First-principles data

According to DFT-PBEsol, trigonal C2 Nb1 Ta1 (P3m1, No. 156) has a conventional cell volume of 131.8 Å³ and a number of formula units Z of 3.

At the r2SCAN+rVV10 level, orthorhombic Cr1 Nb1 Ta1 (Imma, No. 74) shows a conventional cell volume (12 atoms) of 194.8 Å³.

At the DFT (r2SCAN) level, ScZrBeAl3 (R-3m) shows a conventional cell volume (hexagonal axes) of 600.1 Å³ and a number of atoms in the cell of 36.

At the DFT-PBEsol level, trigonal Au1 Cu1 Pd1 Sn2 (P3m1, No. 156) shows a conventional cell volume (Z = 1) of 92.52 Å³.

At the DFT (r2SCAN) level, rhombohedral Ge3 Nd4 S12 (R3c, No. 161) shows a conventional cell volume (hexagonal axes) of 2616 Å³ and a number of formula units Z of 6.

At the DFT (r2SCAN) level, orthorhombic Ba2 Se3 (Cmc2₁, No. 36) shows a conventional cell volume (20 atoms) of 669.4 Å³.

At the r2SCAN+rVV10 level, monoclinic K1 Sb2 (C2/m, No. 12) shows a conventional cell volume (12 atoms) of 420.6 Å³ and a volume per atom of 35.05 Å³.

According to DFT (r2SCAN), monoclinic Ag2 Ba8 In1 (C2/m, No. 12) has a conventional cell volume of 1025 Å³, a number of atoms in the cell of 22 and a volume per atom of 46.59 Å³.

At the SevenNet-l3i5 (machine-learned potential) level, NbSi2C3 (Imm2) shows a conventional cell volume (Z = 2) of 138.8 Å³.

According to DFT (r2SCAN), LiAl2B4 (Immm) has a conventional cell volume of 129.9 Å³, a number of formula units Z of 2 and a volume per atom of 9.280 Å³.

At the PET-OMat-S (machine-learned potential) level, tetragonal Cd1 Hg1 S4 Zn2 (P-42m, No. 111) shows a conventional cell volume of 185.5 Å³, a number of atoms in the cell of 8 and a volume per atom of 23.18 Å³.

At the DFT (r2SCAN) level, orthorhombic Ga1 Ni2 Pd4 Si5 (Pmc2₁, No. 26) shows a conventional cell volume (24 atoms) of 335.8 Å³.

According to DFT (r2SCAN), Nd3Sb5O12 (I-43m) has a conventional cell volume of 1348 Å³ and a number of formula units Z of 4.

At the Stillinger-Weber (force field) level, CdZn3Se2STe (Cm) shows a conventional cell volume of 394.1 Å³ and a number of formula units Z of 2.

At the rev-vdW-DF2 level, hexagonal tantalum ditelluride (P-6m2, No. 187) shows a conventional cell volume of 320.2 Å³ and a number of atoms in the cell of 12.

At the DFT (LDA) level, monoclinic manganese(III) oxyhydroxide (Cm, No. 8) shows a conventional cell volume of 68.08 Å³ and a number of atoms in the cell of 8.